DFT results

HSE run on trigonal CsPdGaF6 (P312, no. 149) finished: calculated E_g (direct) = 4.27 eV